{"compound": "G-phase Al16Ni7Ti6", "method": "DFT (r2SCAN)", "shear modulus G [GPa]": 103, "elastic modulus (E) [GPa]": 250, "Poisson's ratio ν": 0.21, "ρ_calc [g/cc]": 4.64, "inverse volume compressibility [GPa]": 144, "universal elastic anisotropy index": 0.09}
{"compound": "tetragonal In4Sb3Se", "space_group": "I-42m", "method": "r2SCAN+rVV10", "shear modulus G [GPa]": 10.0, "elastic modulus (E) [GPa]": 27.8, "Poisson's ratio ν": 0.39, "ρ_calc [g/cc]": 5.44, "inverse volume compressibility [GPa]": 41.6, "universal elastic anisotropy index": 0.14}
{"compound": "Y3In3HfTe8", "space_group": "R-3m", "method": "r2SCAN+rVV10", "shear modulus G [GPa]": 21.8, "elastic modulus (E) [GPa]": 51.9, "Poisson's ratio ν": 0.19, "ρ_calc [g/cc]": 5.89, "inverse volume compressibility [GPa]": 27.6, "universal elastic anisotropy index": 0.88}
{"compound": "GdFe6Sn6", "space_group": "Cmcm", "method": "DFT (r2SCAN)", "shear modulus G [GPa]": 63.8, "elastic modulus (E) [GPa]": 158, "Poisson's ratio ν": 0.24, "ρ_calc [g/cc]": 8.69, "inverse volume compressibility [GPa]": 101, "universal elastic anisotropy index": 0.25}
{"compound": "orthorhombic Ga3Zn", "space_group": "Cmmm", "method": "DFT (r2SCAN)", "shear modulus G [GPa]": 7.1, "elastic modulus (E) [GPa]": 20.6, "Poisson's ratio ν": 0.45, "ρ_calc [g/cc]": 6.76, "inverse volume compressibility [GPa]": 63.7, "universal elastic anisotropy index": 0.32}
{"compound": "orthorhombic MoV4W3", "space_group": "Pmmm", "method": "DFT (r2SCAN)", "shear modulus G [GPa]": 63.1, "elastic modulus (E) [GPa]": 175, "Poisson's ratio ν": 0.38, "ρ_calc [g/cc]": 12.3, "inverse volume compressibility [GPa]": 253, "universal elastic anisotropy index": 0.89}
{"compound": "ZrTi2Fe2Rh3Sn3", "space_group": "P3m1", "method": "DFT (r2SCAN)", "shear modulus G [GPa]": 62, "elastic modulus (E) [GPa]": 164}
{"compound": "orthorhombic Ba3GaO", "space_group": "Pnma", "method": "r2SCAN+rVV10", "shear modulus G [GPa]": 16.2, "elastic modulus (E) [GPa]": 42.5, "Poisson's ratio ν": 0.31, "ρ_calc [g/cc]": 5.32, "inverse volume compressibility [GPa]": 37.4, "universal elastic anisotropy index": 0.05}
{"compound": "rhombohedral Al2Pt7Sr3", "space_group": "R-3m", "method": "DFT (r2SCAN)", "shear modulus G [GPa]": 55.8, "elastic modulus (E) [GPa]": 146, "Poisson's ratio ν": 0.31, "ρ_calc [g/cc]": 12.1, "inverse volume compressibility [GPa]": 126, "universal elastic anisotropy index": 0.21}
{"compound": "BaInAlTe4", "space_group": "P4/nbm", "method": "r2SCAN+rVV10", "shear modulus G [GPa]": 13.7, "elastic modulus (E) [GPa]": 34.6, "Poisson's ratio ν": 0.26, "ρ_calc [g/cc]": 5.05, "inverse volume compressibility [GPa]": 24.0, "universal elastic anisotropy index": 0.20}
{"compound": "Sc3Zn2Al", "space_group": "Cmmm", "method": "DFT (r2SCAN)", "shear modulus G [GPa]": 44.0, "elastic modulus (E) [GPa]": 112, "Poisson's ratio ν": 0.27, "ρ_calc [g/cc]": 4.32, "inverse volume compressibility [GPa]": 81.4, "universal elastic anisotropy index": 4.0}
{"compound": "La5Mn3N8", "space_group": "P4/mmm", "method": "DFT (r2SCAN)", "shear modulus G [GPa]": 72, "elastic modulus (E) [GPa]": 179}
{"compound": "orthorhombic Al3PtRu2", "space_group": "Cmmm", "method": "DFT (r2SCAN)", "shear modulus G [GPa]": 126, "elastic modulus (E) [GPa]": 317, "Poisson's ratio ν": 0.26, "ρ_calc [g/cc]": 9.82, "inverse volume compressibility [GPa]": 220, "universal elastic anisotropy index": 0.05}
{"compound": "orthorhombic CoRu3", "space_group": "Pmmn", "method": "DFT (r2SCAN)", "shear modulus G [GPa]": 152, "elastic modulus (E) [GPa]": 388, "Poisson's ratio ν": 0.28, "ρ_calc [g/cc]": 11.7, "inverse volume compressibility [GPa]": 291, "universal elastic anisotropy index": 0.11}
{"compound": "SnMoO4", "space_group": "C2", "method": "DFT (r2SCAN)", "shear modulus G [GPa]": 10, "elastic modulus (E) [GPa]": 22}
{"compound": "monoclinic La2PdPtSn4", "space_group": "Pm", "method": "DFT (r2SCAN)", "shear modulus G [GPa]": 32.4, "elastic modulus (E) [GPa]": 85.9, "Poisson's ratio ν": 0.33, "ρ_calc [g/cc]": 8.64, "inverse volume compressibility [GPa]": 81.4, "universal elastic anisotropy index": 0.46}
{"compound": "hexagonal B6Nb2Y", "space_group": "P6/mmm", "method": "DFT (r2SCAN)", "shear modulus G [GPa]": 205, "elastic modulus (E) [GPa]": 481, "Poisson's ratio ν": 0.17, "ρ_calc [g/cc]": 6.26, "inverse volume compressibility [GPa]": 245, "universal elastic anisotropy index": 0.30}
{"compound": "cubic FLi", "space_group": "Fm-3m", "method": "DFT (r2SCAN)", "shear modulus G [GPa]": 58, "elastic modulus (E) [GPa]": 139, "measured": "shear modulus = 48 GPa (cubic, polycrystal, 293 K), Young's modulus = 118.64 GPa (NaCl structure, polycrystal, 298 K, Voigt-Reuss-Hill average of single-crystal constants, from single-crystal elastic constants)"}
{"compound": "tetragonal O6ScSnTa", "space_group": "P42nm", "method": "DFT (r2SCAN)", "shear modulus G [GPa]": 102, "elastic modulus (E) [GPa]": 263, "Poisson's ratio ν": 0.29, "ρ_calc [g/cc]": 6.80, "inverse volume compressibility [GPa]": 209, "universal elastic anisotropy index": 1.5}
{"compound": "orthorhombic Cr2O8TaZr", "space_group": "Cmmm", "method": "r2SCAN+U", "shear modulus G [GPa]": 109, "elastic modulus (E) [GPa]": 282, "Poisson's ratio ν": 0.29, "ρ_calc [g/cc]": 6.33, "inverse volume compressibility [GPa]": 224, "universal elastic anisotropy index": 1.8}
{"compound": "tetragonal Be3NiO", "space_group": "P-4m2", "method": "DFT (r2SCAN)", "shear modulus G [GPa]": 97.7, "elastic modulus (E) [GPa]": 244}
{"compound": "C2H3BF4LiN", "space_group": "P21/c", "method": "r2SCAN+rVV10", "shear modulus G [GPa]": 6.9, "elastic modulus (E) [GPa]": 17.4, "Poisson's ratio ν": 0.27, "ρ_calc [g/cc]": 1.73, "inverse volume compressibility [GPa]": 12.4, "universal elastic anisotropy index": 0.88}
{"compound": "tetragonal LaYZr2", "space_group": "P4mm", "method": "DFT (r2SCAN)", "shear modulus G [GPa]": 18.1, "elastic modulus (E) [GPa]": 47.1, "Poisson's ratio ν": 0.30, "ρ_calc [g/cc]": 5.78, "inverse volume compressibility [GPa]": 36.1, "universal elastic anisotropy index": 0.70}
{"compound": "orthorhombic C4MgSc3", "space_group": "Immm", "method": "DFT (r2SCAN)", "shear modulus G [GPa]": 115, "elastic modulus (E) [GPa]": 273, "Poisson's ratio ν": 0.19, "ρ_calc [g/cc]": 3.55, "inverse volume compressibility [GPa]": 145, "universal elastic anisotropy index": 0.17}
{"compound": "triclinic Lu2O7V2", "space_group": "P-1", "method": "r2SCAN+U", "shear modulus G [GPa]": 44, "elastic modulus (E) [GPa]": 118}
{"compound": "monoclinic CCrMnSi2Y2", "space_group": "Cm", "method": "DFT (r2SCAN)", "shear modulus G [GPa]": 78.9, "elastic modulus (E) [GPa]": 189, "Poisson's ratio ν": 0.20, "ρ_calc [g/cc]": 5.07, "inverse volume compressibility [GPa]": 104, "universal elastic anisotropy index": 0.33}
{"compound": "tetragonal La2MgNi4Si3", "space_group": "P-4m2", "method": "DFT (r2SCAN)", "shear modulus G [GPa]": 45.0, "elastic modulus (E) [GPa]": 119, "Poisson's ratio ν": 0.33, "ρ_calc [g/cc]": 6.18, "inverse volume compressibility [GPa]": 115, "universal elastic anisotropy index": 0.62}
{"compound": "rhombohedral B2BaMnO6", "space_group": "R-3", "method": "r2SCAN+U", "shear modulus G [GPa]": 49.0, "elastic modulus (E) [GPa]": 129, "Poisson's ratio ν": 0.31, "ρ_calc [g/cc]": 4.37, "inverse volume compressibility [GPa]": 106, "universal elastic anisotropy index": 3.2}
{"compound": "tetragonal Ge2O4Ti", "space_group": "P42/mbc", "method": "DFT (r2SCAN)", "shear modulus G [GPa]": 30, "elastic modulus (E) [GPa]": 81}
{"compound": "C12H7LaN2O7", "space_group": "Cc", "method": "r2SCAN+rVV10", "shear modulus G [GPa]": 12.7, "elastic modulus (E) [GPa]": 33.8, "Poisson's ratio ν": 0.33, "ρ_calc [g/cc]": 2.42, "inverse volume compressibility [GPa]": 28.5, "universal elastic anisotropy index": 2.2}
{"compound": "delafossite AgCoO2", "space_group": "R-3m", "method": "r2SCAN+U", "shear modulus G [GPa]": 60, "elastic modulus (E) [GPa]": 162}
{"compound": "Cs8NiAu8I15Br8", "space_group": "P1", "method": "r2SCAN+rVV10", "shear modulus G [GPa]": 6, "elastic modulus (E) [GPa]": 17}